Simulation summary

| Crystal | Theory | Electron DOS effective mass (G0W0) [m_0] |
|---|---|---|
| orthorhombic AIS | G₀W₀@r²SCAN, with spin-orbit coupling where it matters, at 300 K | 0.16 |